crystal & space group & functional & total magnetic moment [μB per formula unit] \\
\hline
tetragonal MnCo₃Al₂ & No. 123 & r²SCAN & 0.00 \\
tetragonal KMnCl₃ & No. 127 & r2SCAN+U & 0.00 \\
orthorhombic NO₃Br & No. 36 & r2SCAN+D4 & 0.00 \\
RbAlGeO4 & Pna21 & r²SCAN & 0.00 \\